{"compound": "Ru3Co2Al5", "space_group": "R-3m", "method": "r2SCAN", "DOS near E_F (about ±0.2 eV) [states/eV per atom]": 0.554}
{"compound": "BaCu2O2", "space_group": "I41/amd, tetragonal", "system": "La on the Ba site", "method": "DD-RSH-CAM", "remark": "further charges may be stable", "(+/0) defect level above the top of the valence band [eV]": 3.49, "(+/0) defect level below the bottom of the conduction band [eV]": 0.02}
{"compound": "BaSn2Bi", "space_group": "Cm", "method": "r2SCAN+rVV10", "elastic stiffness C11 [GPa]": 59.0, "elastic stiffness C12 [GPa]": 21.3, "elastic stiffness C13 [GPa]": 25.2, "elastic stiffness C22 [GPa]": 54.5, "elastic stiffness C23 [GPa]": 19.5, "elastic stiffness C33 [GPa]": 61.2}
{"compound": "Co5Pt", "space_group": "Cmmm, orthorhombic", "method": "r2SCAN", "lightness (L*)": 84, "CIELAB a*": 0.00, "CIE b*": 2, "C*_ab": 2}
{"compound": "ZrFe2Si2", "space_group": "I4/mmm, tetragonal", "method": "r2SCAN", "net magnetic moment μ [Bohr magnetons per atom]": 0.00}
{"compound": "film of β-Ta2N (0001) on monoclinic La2Si2O7 (001)", "method": "r2SCAN+rVV10", "remark": "this method failed a lab check: work of separation", "W_sep [J/m2]": 1.97}
{"compound": "LaMg2NbN4", "space_group": "P3121, trigonal", "system": "temperature: 300", "method": "r2SCAN", "maximum over directions of the r2SCAN lattice thermal conductivity (LTC) at 300 K [W/m·K]": 2.94, "isotopically pure average lattice thermal conductivity at 300 K (r2SCAN, BTE) [W/m·K]": 2.62, "relative weight of four-phonon processes in the scattering of heat-conducting phonons at 300 K (r2SCAN Boltzmann transport) [%]": 9.4, "r2SCAN BTE mean free path Λ_50 at 50% thermal conductivity accumulation at 300 K [nm]": 37.6, "κ_lat along the a axis at 300 K from the phonon Boltzmann equation in r2SCAN [W/m·K]": 2.45, "κ_L along b at 300 K (r2SCAN, phonon BTE) [W/m·K]": 2.45}
{"compound": "NaLiNH", "space_group": "Pnma, orthorhombic", "method": "r2SCAN", "hull distance [meV/atom]": 0.0, "energy of cohesion [eV atom⁻¹]": 2.86, "calculated density [g/cm³]": 1.65}
{"compound": "Na4BiSc3S8", "space_group": "R-3m, rhombohedral", "method": "r2SCAN", "hull distance [meV/atom]": 17, "energy of cohesion [eV atom⁻¹]": 4.36, "calculated density [g/cm³]": 3.40, "E_form (SOC) [eV atom⁻¹]": -1.693}
{"compound": "Rh2NiSb", "space_group": "I4/mmm", "method": "WC", "DOS near E_F (about ±0.2 eV) [states/eV per atom]": 1.187, "average electron speed at the Fermi level [10⁵ m/s]": 2.547, "spin polarisation near the Fermi level [%]": -28.92, "maximum local spin moment [Bohr magnetons]": 0.241}
{"compound": "NaPu2F8", "space_group": "P-1, triclinic", "method": "r2SCAN+U", "Pu 6d electron count per atom (filled states)": 1.0, "centroid of the occupied Pu 6d PDOS (E_F = 0) [eV]": -6.10, "Pu 5f electron count per atom (filled states)": 4.8, "centroid of the occupied Pu 5f PDOS (E_F = 0) [eV]": -2.21, "F 2p electron count per atom (filled states)": 5.5, "centroid of the occupied F 2p PDOS (E_F = 0) [eV]": -5.10}
{"compound": "Sr2Cu(SeO3)2Cl2", "space_group": "P21/c, monoclinic", "method": "r2SCAN", "VB1–VB2 splitting in the spin channel of the VBM [eV]": 0.00}